Simulation summary

r2SCAN meta-GGA predicts that Hf3WFe8 in R3m (remark: metallic, and in good metals electrons carry most of the heat) has a B/G ratio of 1.70, a longitudinal acoustic velocity of 5.15 km s⁻¹, a transverse speed of sound of 2.96 km s⁻¹, an average sound velocity of 3.28 km s⁻¹, a Debye temperature (ΘD) of 405 K and a κ_min of 1.1 W m⁻¹ K⁻¹.
r2SCAN meta-GGA predicts that SrRh2Sb2 in C2/m (remark: metallic, and in good metals electrons carry most of the heat) has a B/G ratio of 2.28, a longitudinal acoustic velocity of 3.92 km s⁻¹, a transverse speed of sound of 2.06 km s⁻¹, an average sound velocity of 2.30 km s⁻¹, a Debye temperature (ΘD) of 241 K and a κ_min of 0.55 W m⁻¹ K⁻¹.
r2SCAN+U predicts that Sr2NbVO6 in I4/m has a B/G ratio of 1.81, a longitudinal acoustic velocity of 7.30 km s⁻¹, a transverse speed of sound of 4.12 km s⁻¹, an average sound velocity of 4.58 km s⁻¹, a Debye temperature (ΘD) of 589 K and a κ_min of 1.6 W m⁻¹ K⁻¹.
r2SCAN+rVV10 gives NdSBr in P21/c a B/G ratio of 2.08, a longitudinal acoustic velocity of 3.82 km s⁻¹, a transverse speed of sound of 2.07 km s⁻¹, an average sound velocity of 2.31 km s⁻¹, a Debye temperature (ΘD) of 226 K and a κ_min of 0.48 W m⁻¹ K⁻¹.
r2SCAN meta-GGA gives K2Pb(OH)6 in R-3 a B/G ratio of 2.41, a longitudinal acoustic velocity of 3.85 km s⁻¹, a transverse speed of sound of 1.99 km s⁻¹, an average sound velocity of 2.23 km s⁻¹, a Debye temperature (ΘD) of 299 K and a κ_min of 0.89 W m⁻¹ K⁻¹.
r2SCAN meta-GGA gives CrSiSe2F in P4/mmm (remark: metallic, and in good metals electrons carry most of the heat) a B/G ratio of 1.77, a longitudinal acoustic velocity of 5.28 km s⁻¹, a transverse speed of sound of 3.00 km s⁻¹, an average sound velocity of 3.33 km s⁻¹, a Debye temperature (ΘD) of 381 K and a κ_min of 0.93 W m⁻¹ K⁻¹.
r2SCAN meta-GGA gives BaMg2Si2O7 in C2/c a B/G ratio of 1.62, a longitudinal acoustic velocity of 5.83 km s⁻¹, a transverse speed of sound of 3.39 km s⁻¹, an average sound velocity of 3.76 km s⁻¹, a Debye temperature (ΘD) of 474 K and a κ_min of 1.3 W m⁻¹ K⁻¹.
r2SCAN meta-GGA gives Zr2Fe3Ni4 in C2/m (remark: metallic, and in good metals electrons carry most of the heat) a B/G ratio of 2.72, a longitudinal acoustic velocity of 5.47 km s⁻¹, a transverse speed of sound of 2.72 km s⁻¹, an average sound velocity of 3.05 km s⁻¹, a Debye temperature (ΘD) of 383 K and a κ_min of 1.1 W m⁻¹ K⁻¹.
r2SCAN+U gives BaMn4O8 in I4/m (remark: metallic, and in good metals electrons carry most of the heat) a B/G ratio of 2.82, a longitudinal acoustic velocity of 6.63 km s⁻¹, a transverse speed of sound of 3.25 km s⁻¹, an average sound velocity of 3.65 km s⁻¹, a Debye temperature (ΘD) of 488 K and a κ_min of 1.5 W m⁻¹ K⁻¹.
r2SCAN meta-GGA predicts that Ba2InSnO6 in Fm-3m (remark: metallic, and in good metals electrons carry most of the heat) has a B/G ratio of 2.14, a longitudinal acoustic velocity of 5.55 km s⁻¹, a transverse speed of sound of 2.98 km s⁻¹, an average sound velocity of 3.33 km s⁻¹, a Debye temperature (ΘD) of 404 K and a κ_min of 1.1 W m⁻¹ K⁻¹.
r2SCAN+rVV10 predicts that La3IrS2 in I4/mmm (remark: metallic, and in good metals electrons carry most of the heat) has a B/G ratio of 2.14, a longitudinal acoustic velocity of 4.24 km s⁻¹, a transverse speed of sound of 2.27 km s⁻¹, an average sound velocity of 2.54 km s⁻¹, a Debye temperature (ΘD) of 256 K and a κ_min of 0.56 W m⁻¹ K⁻¹.
r2SCAN meta-GGA gives BaPd4Si4 in I4/m (remark: metallic, and in good metals electrons carry most of the heat) a B/G ratio of 2.80, a longitudinal acoustic velocity of 5.00 km s⁻¹, a transverse speed of sound of 2.46 km s⁻¹, an average sound velocity of 2.76 km s⁻¹, a Debye temperature (ΘD) of 312 K and a κ_min of 0.79 W m⁻¹ K⁻¹.
r2SCAN meta-GGA predicts that La2PtSn2 in C2/m (remark: metallic, and in good metals electrons carry most of the heat) has a B/G ratio of 2.16, a longitudinal acoustic velocity of 3.74 km s⁻¹, a transverse speed of sound of 2.00 km s⁻¹, an average sound velocity of 2.23 km s⁻¹, a Debye temperature (ΘD) of 220 K and a κ_min of 0.47 W m⁻¹ K⁻¹.
r2SCAN meta-GGA gives La3CoWO6S3 in P63/m a B/G ratio of 1.98, a longitudinal acoustic velocity of 5.36 km s⁻¹, a transverse speed of sound of 2.95 km s⁻¹, an average sound velocity of 3.29 km s⁻¹, a Debye temperature (ΘD) of 396 K and a κ_min of 1.0 W m⁻¹ K⁻¹.
r2SCAN meta-GGA gives PdHfF6 in R-3 a B/G ratio of 0.77, a longitudinal acoustic velocity of 2.56 km s⁻¹, a transverse speed of sound of 1.76 km s⁻¹, an average sound velocity of 1.92 km s⁻¹, a Debye temperature (ΘD) of 231 K and a κ_min of 0.55 W m⁻¹ K⁻¹.
r2SCAN meta-GGA gives Mg2In3 in R-3m (remark: metallic, and in good metals electrons carry most of the heat) a B/G ratio of 2.86, a longitudinal acoustic velocity of 3.49 km s⁻¹, a transverse speed of sound of 1.71 km s⁻¹, an average sound velocity of 1.92 km s⁻¹, a Debye temperature (ΘD) of 198 K and a κ_min of 0.46 W m⁻¹ K⁻¹.